Task: estimate the hybrid DFT (HSE06) result for MoTiP2 (P-3m1, No. 164).
Answer: lowest optical phonon frequency at Γ (imaginary shown as negative) 229.9 cm⁻¹

Task: estimate the HSE06, on the structure from r²SCAN+U, of the electrons alone, at long wavelengths result for VBa2O4 (P21/c, No. 14).
Answer: birefringence magnitude 0.052 and refractive index n 1.922

Task: estimate the DFT (r2SCAN) result for ZnAuZr (Immm, No. 71).
Answer: DOS at the Fermi level (SOC included) 0.46 per eV per atom

Task: estimate the r²SCAN+rVV10 result for La2BaGe2S8 (Cc, No. 9).
Answer: Vzz at the Ba nucleus 6.20 ×10²¹ V/m², asymmetry parameter of the electric field gradient at Ba 0.83, Ba NQCC (absolute value) 35.4 MHz and highest nuclear quadrupole resonance frequency of barium 19.6 MHz